First-principles data

| crystal | symmetry | system | theory | result |
|---|---|---|---|---|
| Ca4Mg2As2BiSb | Cm | +1% uniaxial strain along [001], other dimensions held | DFT (LDA) | theoretical direct gap E_g,dir 0.919 eV |
| InGa4P4Sb | Cm | on the lattice of InGa4As4Sb | hybrid DFT (HSE06) | theoretical direct gap E_g,dir 0.832 eV |
| CuNCO | Cmcm | - | HSE06+D3 | theoretical direct gap E_g,dir 3.536 eV |
| NaSrSb | P6₃/mmc, #194 | +0.5% uniaxial strain along [1-100] | DFT (r2SCAN) | theoretical direct gap E_g,dir 0.310 eV |
| Rb₂MgCdF₆ | Fm-3m, #225 | +2% biaxial strain in the (001) plane | hybrid DFT (HSE06) | theoretical direct gap E_g,dir 7.101 eV; E_strain 3.984 meV atom⁻¹; average in-plane stress (σ_xx + σ_yy)/2 (tensile > 0) 2.371 GPa |
| InAl₅SbAs₅ | P3m1, #156 | at 1 GPa | PBE0 | theoretical direct gap E_g,dir 1.928 eV; median optical transition energy 5.513 eV |
| RbLiZnS2 | C2/c | - | DD-r²SCANH+SOC | theoretical direct gap E_g,dir 4.832 eV |
| MgCd₂Te₃ | Imm2, #44 | - | hybrid DFT (HSE06) | theoretical direct gap E_g,dir 2.159 eV |